crystal, symmetry, case, functional, result
Pb3La5Se, P6_3/mcm, -, DFT (r2SCAN), magnetisation μ0M 0.039 T; P(EF) 80 %
C14 Laves phase Tc2Th, -, -, PBEsol + SOC, plasma frequency 3.5 eV; rms Fermi velocity 0.33 ×10⁶ m/s; ω_log 10 meV; coupling-weighted RMS phonon energy 14 meV; λ⟨ω²⟩ 130 meV²; energy below which phonons contribute 50% of the EPC constant λ 11 meV
Sn2InY5, I4/mcm, -, DFT (r2SCAN), modulus of rigidity 37.9 GPa; E-modulus 93.3 GPa; ν 0.23; ρ 5.70 g/cc; bulk modulus 57.2 GPa; elastic anisotropy (universal index) 0.77
KTlPb2Cl6, R3, "+3% biaxial strain in the (10-10) plane, other dimensions held", DFT (r2SCAN), ΔE vs. the undeformed cell 7.549 meV atom⁻¹; average in-plane stress (tensile positive) 1.085 GPa